DFT results

r2SCAN gives Ba₂Ge (Pnma) a rigidity modulus of 12.5 GPa, an elastic modulus of 31.8 GPa, a Poisson's ratio ν of 0.28, a ρ of 4.92 g/cm3, a bulk modulus of 23.5 GPa and a universal anisotropy of 0.32. r2SCAN predicts that Sc₂TcAg (P4/mmm) has a magnetic moment per atom of 0.00 μB per atom. r2SCAN gives Mg₄Ir₂InSi (P6̄m2) a L* of 76, a redness (a*) of 6, a colour coordinate b* of 7 and a chroma (C*ab) of 10. r2SCAN predicts that ScNiRu2Ga4 (R-3m) (remark: metallic, and in good metals electrons carry most of the heat) has a Pugh's ductility index (B/G) of 2.58, a longitudinal sound velocity vL of 4.58 km/s, a transverse speed of sound of 2.31 km/s, an average sound velocity of 2.59 km/s, a θD of 316 K and a κ_min of 0.86 W m-1 K-1. HSE06 gives an Au-for-Zr substitution (Au_Zr) in monoclinic zirconium(IV) oxide (P2₁/c) a zero-phonon line for hole capture in charge state -2 of 3.25 eV, a lattice relaxation energy for hole capture by the -2 charge state of 1.26 eV, an average phonon energy for hole capture in charge state -2 of 65 meV, a Huang–Rhys factor (lower bound) for hole capture in the -2 charge state of 19.2, a classical energy barrier for hole capture by multiphonon emission at charge -2 of 0.79 eV and a PL band maximum ħω_max for radiative capture of a VBM hole in charge state -2 of 1.99 eV. r2SCAN+U gives RbFe(SeO4)2 (P321) a Curie temperature of 7.6 K, a T_ord (mean field) of 16 K, a TCW of 16 K and a magnon bandwidth W of 2.4 meV. HSE12 gives a (101̄0)-oriented film of BaRh₂In (film thickness ~12 Å, plane indexed on the ordered lattice, Co replacing the outermost Rh atoms) (remark: doubtful) a work function of 3.00 eV. r2SCAN gives YRh₂Zn₃ (Cmcm) a width of the energy range where the principal components of Re ε differ in sign of 0.00 eV and a mean imaginary part of the interband dielectric function from 800 to 2500 nm of 36. r2SCAN with HSE06 band edges gives Ga on La's site in NaLaGa4S8 (Fddd) (site 8b at 0.12 0.12 0.62) (remark: further charges may be stable) a full width at half maximum of the emission band at 300 K for hole capture at charge -1 of 0.47 eV. r2SCAN gives Sr3Sn4 (Immm) an Im ε_inter at ħω = 0.5 eV of 20, an Im ε_inter at ħω = 0.75 eV of 17, an Im ε_inter at ħω = 1 eV of 15, an Im ε_inter at ħω = 1.25 eV of 9.3, an Im ε_inter at ħω = 1.5 eV of 7.3 and an Im ε_inter at ħω = 2 eV of 12. HSE06+SOC gives positive charge carriers (holes) in Sc₃AlO₆ (R3̄) a Seebeck coefficient at 900 K and a carrier concentration of 1e+18 cm⁻³ of 842 μV K⁻¹, a Seebeck coefficient at 900 K and a carrier concentration of 1e+19 cm⁻³ of 644 μV K⁻¹, a Seebeck coefficient at 900 K and a carrier concentration of 1e+20 cm⁻³ of 446 μV K⁻¹ and a Seebeck coefficient at 900 K and a carrier concentration of 1e+21 cm⁻³ of 248 μV K⁻¹. r2SCAN+rVV10 gives a-C₀.₈₃Si₀.₁N₀.₀₇ (density 3.096 g/cm³) (remark: a learned potential made the glass; the glass is under strong stress) a Cahill-Pohl lower limit to the thermal conductivity at 300 K of 1.9 W m-1 K-1, a Cahill-Pohl lower limit to the thermal conductivity at high T of 4.4 W m-1 K-1, a longitudinal acoustic velocity of 13.6 km/s and a transverse sound velocity vt of 8.10 km/s. Eliashberg theory (on r2SCAN's linear response, with PBEsol's spin-orbit correction) gives Ti₃Ta₂B₆ (Cmmm) a linear specific heat coefficient γel (r2SCAN, incl. any SOC correction) of 9.67 mJ/(mol K²), a Tc (anisotropic Eliashberg, r2SCAN, any SOC correction included) of 0.0 K, an electron-phonon mass enhancement parameter λ of 0.27, a Tc (isotropic Migdal–Eliashberg) of 0.0 K, a λ⟨ω²⟩ (r2SCAN, with any SOC correction) of 750 meV² and a logarithmic average phonon frequency ω_log in r2SCAN, including any spin-orbit correction of 38.6 meV. PBEsol gives Hf₄AgCu (P4/mmm) an electrical resistivity at 300 K of 37.3 μΩ·cm. the study of a defect in HSE06 (with r2SCAN's lattice and size correction) gives Ta on Si's site in MgBeSi2As4 (I-4) a HSE06 defect acceptor level above the VBM of 1.51 eV, a deepest defect transition level measured from the nearer of the VBM and CBM (HSE06) of 0.82 eV and a Ta donor level below the conduction band minimum (HSE06) of 0.95 eV. r2SCAN+U gives Na₆Mn₂V₄O₁₅ (P2/c) a manganese site moment of 4.17 μ_B.